First-principles data

monoclinic Sn2CdBr6 (space group C2/m) by rVV10 -> mean distance from Br to its 3 nearest neighbours 2.998 Å